## Zn2VO4 in Imma, #74
r2SCAN+DMFT on the frontier bands at 600 K, paramagnetic results
gap of the paramagnet by DMFT on the frontier bands: 2 eV
lasting local moment by DMFT on the frontier bands: 1 μB